Simulation summary

HSE06 run on Ba2 K2 S6 U1 [C2/m] finished: theoretical direct band gap = 2.37 eV, theoretical band-gap energy (incl. SOC) = 2.15 eV, theoretical min. direct gap (incl. SOC) = 2.17 eV
r2SCAN run on C1 Te1 Ti3 [Cmcm] finished: interband part of Im ε(ω) at a photon energy of 0.5 eV = 76, interband part of Im ε(ω) at a photon energy of 0.75 eV = 55, interband part of Im ε(ω) at a photon energy of 1 eV = 36, interband part of Im ε(ω) at a photon energy of 1.25 eV = 26, interband part of Im ε(ω) at a photon energy of 1.5 eV = 22, interband part of Im ε(ω) at a photon energy of 2 eV = 16
r2SCAN run on Cr1 Fe3 Hf2 [R3̄m] finished: closest Cr–Fe contact distance = 2.49 Å, closest Hf–Fe contact distance = 2.91 Å
r²SCAN+U run on F6 Mn1 Pu1 [Fm3̄m] finished: magnetic polarization J = 0.68 T
r²SCAN with HSE06 band edges run on Ba2WO3F4 [Cc], Cl on O's site, site 4a at 0.06 0.41 0.18 finished: no. of unpaired electrons for defect charge +1 = 0.00, no. of unpaired electrons for defect charge 0 = 1
r²SCAN+rVV10 run on Br4 Cr1 Li1 [P2/m] finished: phonon MFP at 50% of cumulative κ_L at 300 K from the Boltzmann transport equation with r2SCAN = 14.0 nm, 4ph scattering rate Γ_4ph normalised by the total rate for heat-carrying modes at 300 K (BTE with r2SCAN force constants) = 9.9 %
HSE06 run on Cr1 Mg1 O7 P2 [P2₁/c] finished: size of the largest magnetic moment inside any chromium atomic sphere = 3.14 μB
HSE06 run on Hf1 Ni4 Pt1 [F4̄3m] (remark: without LO-TO splitting) finished: highest optical phonon frequency at Γ = 380 1/cm
HSE06 + spin-orbit coupling run on Bi3 Mg2 O14 Sb3 [R3̄m], p-type conduction finished: thermoelectric power (TEP) at 300 K with doping of 1e+18 per cubic centimetre = 727 uV/K, thermoelectric power (TEP) at 300 K with doping of 1e+19 per cubic centimetre = 529 uV/K, thermoelectric power (TEP) at 300 K with doping of 1e+20 per cubic centimetre = 331 uV/K, thermoelectric power (TEP) at 300 K with doping of 1e+21 per cubic centimetre = 137 uV/K
r2SCAN run on Ir1 La1 Pd1 Sb2 [P4/nmm] finished: real permittivity ε′ at 633 nm = 2.9, imaginary permittivity ε″ at 633 nm = 11
r2SCAN run on La2RuAgGa [P21/m] finished: principal EFG component V_zz at the Ga site = -10.5 ×10²¹ V/m², electric field gradient asymmetry η at the gallium nucleus = 0.40, abs(C_Q) for Ga = 43.3 MHz, maximum gallium nuclear quadrupole resonance (NQR) frequency = 22.2 MHz
r2SCAN run on Cu1 Mn1 S3 Sr1 [P2₁/m] finished: principal EFG component V_zz at the Sr site = 1.01 ×10²¹ V/m², electric field gradient asymmetry η at the strontium nucleus = 0.16, abs(C_Q) for Sr = 7.45 MHz, maximum strontium nuclear quadrupole resonance (NQR) frequency = 1.24 MHz, principal EFG component V_zz at the Cu site = 1.63 ×10²¹ V/m², electric field gradient asymmetry η at the copper nucleus = 0.28
r²SCAN+U run on LiNiBO3 [P-1] finished: magnetic moment = 0.00 Bohr magnetons per atom
HSE06 run on MgAl2TiO6 [R3] finished: theoretical electronic band gap = 5.24 eV
r²SCAN+rVV10 with HSE06 band edges run on TeSe2 [R-3m], Nb on Te's site, in the growth that favours it most finished: defect formation energy at mid-gap = 0.24 eV
r2SCAN run on Al1 La2 Mg3 [R3̄m] finished: interband part of Im ε(ω) at a photon energy of 3 eV = 7.9, interband part of Im ε(ω) at a photon energy of 5 eV = 7.1
r2SCAN run on Cd1 O10 Pb6 Te1 [C222₁] finished: theoretical min. direct gap (incl. SOC) = 2.56 eV
PBEsol run on Al3 Cu1 Ni2 [P3m1], fixed Ni₂AgAl₃ cell finished: B_0 = 94 GPa
r²SCAN+rVV10 run on Bi1 La1 Y1 [I4/mmm] finished: V/N = 30.5 A^3/atom
r²SCAN+rVV10 run on Cd1 Cl6 Cs2 Hg1 [Fm3̄m] finished: mean Bader basin volume V_Bader of Cs = 37.3 Å^3, mean Bader basin volume V_Bader of Hg = 18.9 Å^3, mean Bader basin volume V_Bader of Cd = 15.4 Å^3, mean Bader basin volume V_Bader of Cl = 30.1 Å^3
r²SCAN+rVV10 run on C₁₂HNF₁₀ [C2] finished: B_0 = 18 GPa
r2SCAN run on C6 Ge2 Si5 Sn3 [P1], Pb dopant on a Si site (Pb(Si)) (site 5 of 5), on 1 of 10 sublattice sites (remark: doubtful: the cells may differ in a second way, such as a distortion that only some of them made, so their differences needn't come from the stated change) finished: electronic density of states near the Fermi level (within about 0.4 eV) = 0.103 states/eV per atom
r2SCAN run on CmTaO₄ [P2/c] finished: elastic stiffness C46 = -10.5 GPa
G0W0 with spin-orbit coupling run on Be1 Mg1 Se2 [P4̄m2] finished: theoretical electronic band gap = 4.45 eV
PBEsol run on tetragonal zircon BiVO4 [I41/amd], +1.6% biaxial strain in the (100) plane, other dimensions held (remark: doubtful) finished: electron band mass = 1.25 m₀
r2SCAN run on S5 Sc4 Y1 [Immm] finished: enthalpy of formation = -2.12 eV/atom
r2SCAN run on potassium nitrite [Cm] finished: elastic stiffness C11 = 20.9 GPa, elastic stiffness C12 = 6.0 GPa, elastic stiffness C13 = 15.3 GPa, elastic stiffness C22 = 39.5 GPa, elastic stiffness C23 = 22.7 GPa, elastic stiffness C33 = 27.4 GPa
PBEsol run on strontium zinc oxide [P3₁21], F dopant on an O site (F(O)), on 1 of 18 sublattice sites finished: substitutional energy = 0.27 eV
HSE06 + spin-orbit coupling run on hexagonal antiperovskite Ba₃SbN [P6₃/mmc], p-type conduction finished: thermoelectric power (TEP) at 900 K with doping of 1e+18 per cubic centimetre = 552 uV/K, thermoelectric power (TEP) at 900 K with doping of 1e+19 per cubic centimetre = 358 uV/K, thermoelectric power (TEP) at 900 K with doping of 1e+20 per cubic centimetre = 190 uV/K, thermoelectric power (TEP) at 900 K with doping of 1e+21 per cubic centimetre = 96 uV/K
r2SCAN run on Mn1 O6 Ti2 Zn1 (101̄4) surface [R3] finished: specific surface energy = 0.96 J/m²
r2SCAN run on C5H6CdCl3N3O2 [C2/c] finished: r2SCAN band gap before spin-orbit correction = 2.56 eV
OFR2 run on tetragonal rutile vanadium dioxide finished: magnetic moment = 0.33 Bohr magnetons per atom